Simulation summary

When Mo3S3Se2Te (P3m1, #156) is calculated with LDA, the unit cell volume (Z = 1) is 169.7 Å³ and the volume per atom is 18.86 Å³.

We ran GGA-PBE on KLiVF6 (F-43m, #216) and found that its unit cell volume is 511.2 Å³ and its number of atoms in the cell is 36.

We ran GGA-PBEsol on Nb2CN (R-3m, #166) and found that its unit cell volume (hexagonal axes, Z = 3) is 129.9 Å³.

When TiW2TaC4 (P2/m, #10) is calculated with r²SCAN, the unit cell volume is 84.07 Å³ and the number of atoms in the cell is 8.

When rutile RuO2 is calculated with r²SCAN, the unit cell volume is 62.56 Å³, the number of atoms in the cell is 6 and the volume per atom is 10.43 Å³.

We ran r2SCAN+rVV10 on AgCuAl2Te4 (I-4) and found that its unit cell volume is 457.9 Å³ and its number of atoms in the cell is 16.

When LiFeSSe (P3m1) is calculated with PET-OMat-S (machine-learned potential), the unit cell volume (4 atoms) is 83.91 Å³ and the volume per atom is 20.98 Å³.

When MgZr (Pm-3m) is calculated with r²SCAN, the unit cell volume is 43.66 Å³ and the number of atoms in the cell is 2.

When Li6CaHfO6 (R3, #146) is calculated with r²SCAN, the unit cell volume (hexagonal axes) is 429.7 Å³ and the number of atoms in the cell is 42.

We ran GFN1-xTB (tight binding) on α-Sn and found that its unit cell volume (8 atoms) is 275.4 Å³.

When kotoite-type Ni3(BO3)2 is calculated with HSE06+D3 (remark: D3 may have made this false), the unit cell volume (22 atoms) is 196.9 Å³.

When KBaP (P-62m, #189) is calculated with r2SCAN+rVV10, the unit cell volume is 290.3 Å³ and the number of formula units Z is 3.

When SrCa5Sn3 (Cccm, #66) is calculated with GGA-PBE, the unit cell volume (36 atoms) is 1342 Å³.

We ran HSEsol on SrHgIn3 (I4mm, #107) and found that its unit cell volume (Z = 2) is 269.8 Å³.

We ran MACE-MPA-0 (machine-learned potential) on BaSrPb2O6 (Imm2, #44) and found that its unit cell volume is 317.9 Å³ and its number of formula units Z is 2.

When FeCoPt6 (I4/mmm, #139) is calculated with r²SCAN, the unit cell volume (16 atoms) is 232.4 Å³.

We ran r²SCAN on V13Rh3 (Pm-3m, #221) and found that its unit cell volume (16 atoms) is 210.7 Å³.

When VNi6Ge6 (P6/mmm, #191) is calculated with r²SCAN, the unit cell volume (Z = 1) is 167.4 Å³.

We ran GGA-PBEsol on BaTiO3 (R-3, #148) and found that its unit cell volume (hexagonal axes, 30 atoms) is 421.7 Å³.

We ran GGA-PBE on ordered Cd0.5Zn0.5Te (P3m1, #156) and found that its unit cell volume (4 atoms) is 131.3 Å³ and its volume per atom is 32.83 Å³.

We ran PET-OMAD-S (machine-learned potential) on AgTaO3 (C2/m, #12) and found that its unit cell volume is 575.1 Å³ and its number of atoms in the cell is 40.

When AgCuS (Pnma, #62) is calculated with GGA-PBEsol, the unit cell volume (Z = 4) is 203.8 Å³ and the volume per atom is 16.99 Å³.

When K2Mo2O7 (P-1) is calculated with PBE+U, the unit cell volume is 375.8 Å³ and the number of atoms in the cell is 22.

When Ba6CdNi2W3O18 (P-3m1, #164) is calculated with r²SCAN, the unit cell volume is 408.9 Å³ and the number of atoms in the cell is 30.